r2SCAN+rVV10 gives GaHg2AgSe4 (#8) a magnetic moment per formula unit of 0.00 μB. r2SCAN+SOC predicts that VTaHf5C3 (#156) (remark: another spin order may be lower) has a magnetic moment per formula unit of 1.85 μB.